Calculated properties

According to DD-RSH-CAM, Sr6Bi3IBr2 (C2/m) has a calculated smallest direct gap of 1.615 eV.